Formula, Space group, Functional, Result
Ti2GeSi3, Amm2, MACE-MPA-0 (machine-learned potential), unit-cell volume 175.1 Å³; number of formula units Z 2; volume per atom 14.59 Å³
ordered Sc0.5Ga0.5N, P2/m, PET-OMAD-S (machine-learned potential), unit cell volume 124.0 Å³; number of atoms in the cell 12